Simulation summary

r²SCAN+rVV10 gives Ba2RhAuN [P4/mmm] a ΔE_hull of 0.0 meV atom⁻¹, a cohesion energy of 4.50 eV/atom, a DOS at the Fermi level of 0.39 per eV per atom, a γ_bare of 4.60 mJ/(mol K²), a D_calc of 7.99 g/cc and an E_form (SOC) of -0.713 eV/atom.